DFT results

[DFT-LDA] ZnTe [P63/mmc]: volume of the conventional unit cell = 109.6 Å³, number of atoms in the cell = 4
[r2SCAN+rVV10] PbSb2O6-type SrSb2O6: volume of the conventional unit cell (9 atoms) = 129.2 Å³
[r2SCAN meta-GGA] Y2AgSe [Cmcm]: volume of the conventional unit cell (16 atoms) = 392.1 Å³
[PET-OMAD-S (machine-learned potential)] KBiN2 [Fd-3m]: volume of the conventional unit cell (32 atoms) = 869.6 Å³
[r2SCAN+rVV10] AgInSeS [I212121]: volume of the conventional unit cell (Z = 4) = 412.5 Å³, volume per atom = 25.78 Å³
[rev-vdW-DF2] Ta2PtS4Se2 [C2/m]: volume of the conventional unit cell = 363.8 Å³, number of formula units Z = 2
[DFT (PBEsol)] B6N3AsP2 [Cm]: volume of the conventional unit cell (Z = 2) = 212.0 Å³, volume per atom = 8.833 Å³
[r2SCAN+rVV10] FeLuI [P-3m1]: volume of the conventional unit cell = 150.5 Å³, number of atoms in the cell = 6, volume per atom = 25.08 Å³